First-principles data

Task: estimate the PBEsol+DMFT result for Hf₃NbRu₃Co in Amm2.
Answer: Sommerfeld coefficient γ 25.280 mJ/(mol K²)

Task: estimate the r2SCAN+rVV10 result for La₂AsTe in R3̄m.
Answer: hull distance 0.0 meV atom⁻¹, cohesion energy 5.41 eV/atom, N(EF) 0.44 per eV per atom, band value of the electronic specific heat coefficient 4.16 mJ/(mol K²), mass density 6.33 g/cm³ and formation enthalpy with spin-orbit coupling -1.904 eV/atom

Task: estimate the r2SCAN result for YMnS₃ in Pnma.
Answer: hull distance 82 meV atom⁻¹, cohesion energy 4.82 eV/atom, N(EF) 0.15 per eV per atom, band value of the electronic specific heat coefficient 1.75 mJ/(mol K²) and mass density 4.29 g/cm³

Q: What does PBEsol+DMFT give for RuBiPb in Fdd2?
A: The Sommerfeld coefficient γ is 6.909 mJ/(mol K²).

Task: estimate the PBEsol+DMFT result for VCrIr₆ in P4/mmm.
Answer: Sommerfeld coefficient γ 39.520 mJ/(mol K²)

Task: estimate the r2SCAN+rVV10 result for non-crystalline SiO₂–Li₂O–GeO₂ (61.4 mol% SiO₂, 20.5 mol% Li₂O, 18.1 mol% GeO₂) (remark: a learned potential made the glass).
Answer: vibrational entropy (300 K) 1.85 k_B per atom and zero point energy EZP 92.7 meV atom⁻¹

Q: What does PBEsol+DMFT give for NbTiCN in R3m (external pressure of 7.5 GPa)?
A: The Sommerfeld coefficient γ is 3.396 mJ/(mol K²).

Task: estimate the r2SCAN, harmonic result for CuAg in P4/nmm.
Answer: high-to-low edge ratio of the lowest-lying vibrational band gap at the r2SCAN level (1 if no gap opens) 1, phonon zero-point energy computed with the r2SCAN functional 25.2 meV atom⁻¹ and vibrational entropy S_vib at 298 K (r2SCAN) 77.0 J/(mol K)

Task: estimate the PBEsol+DMFT result for ordered W₁.₅Mo₀.₅Co in Fmm2 (remark: doubtful: differences from other cells or methods may come from unequal k-meshes, smearings or other settings).
Answer: Sommerfeld coefficient γ 7.323 mJ/(mol K²)

Q: What does r2SCAN give for BaCaMg2In2 in P-3m1?
A: The hull distance is 9 meV atom⁻¹, the cohesion energy is 2.48 eV/atom, the N(EF) is 0.48 per eV per atom, the band value of the electronic specific heat coefficient is 6.78 mJ/(mol K²) and the mass density is 4.03 g/cm³.

Task: estimate the r2SCAN result for Ba₂LuReO₆ in Fm3̄m.
Answer: hull distance 0.0 meV atom⁻¹, cohesion energy 6.23 eV/atom, N(EF) 0.43 per eV per atom, band value of the electronic specific heat coefficient 10.0 mJ/(mol K²), mass density 8.48 g/cm³ and formation enthalpy with spin-orbit coupling -2.931 eV/atom

Q: What does r2SCAN+rVV10 give for Sn₈Te₄Se₃S in R3̄m?
A: The hull distance is 38 meV atom⁻¹, the cohesion energy is 3.41 eV/atom, the N(EF) is 0.007 per eV per atom, the band value of the electronic specific heat coefficient is 0.27 mJ/(mol K²), the mass density is 6.24 g/cm³ and the formation enthalpy with spin-orbit coupling is -0.336 eV/atom.